With DFT (r2SCAN), we obtain for Al0.56Si0.44O0.79N0.62 glass (remark: a learned potential made the glass) a static dielectric constant ε0 of 8.263.
With DFT (r2SCAN), we obtain for Si93O7 glass (at.%, density 2.376 g/cm³) (remark: a learned potential made the glass) a static dielectric constant ε0 of 16.446.
With DFT (r2SCAN), we obtain for Si12Se88 glass (at.%) (remark: a learned potential made the glass) a static dielectric constant ε0 of 6.954.
With DFT (r2SCAN), we obtain for Al0.94Zr0.06O1.27N0.17 glass (remark: a learned potential made the glass) a static dielectric constant ε0 of 9.388.
With DFT (r2SCAN), we obtain for Ta2O5–TiO2–GeO2 glass (61.3 mol% Ta2O5, 22.6 mol% TiO2, 16.1 mol% GeO2) (remark: a learned potential made the glass) a static dielectric constant ε0 of 20.609.
With DFT (r2SCAN), we obtain for amorphous Si54La28P18 oxide (remark: a learned potential made the glass) a static dielectric constant ε0 of 8.781.
With DFT (r2SCAN), we obtain for Si0.94Al0.06O1.24N0.48 glass (remark: a learned potential made the glass) a static dielectric constant ε0 of 5.08.
Calculations on Ga2O3–Al2O3–SnO2 glass (61.3 mol% Ga2O3, 27.4 mol% Al2O3, 11.3 mol% SnO2) with DFT (r2SCAN) (remark: a learned potential made the glass) yield a static dielectric constant ε0 of 12.065.
With DFT (r2SCAN), we obtain for amorphous Hf68Al17Zr15 oxide (remark: a learned potential made the glass) a static dielectric constant ε0 of 18.216.
With DFT (r2SCAN), we obtain for Si0.71Ca0.19B0.1O0.38N0.92 glass (remark: a learned potential made the glass) a static dielectric constant ε0 of 9.051.